| formula | symmetry | system | theory | electronic heat capacity coefficient γ [mJ/(mol K²)] |
|---|---|---|---|---|
| Cu2Ni7 | P-62m, #189 | - | PBEsol+DMFT | 171.45 |
| HfTi2Al4 | I4/mmm | (101) surface, 4.1 Å film | PBEsol+DMFT | 56.826 |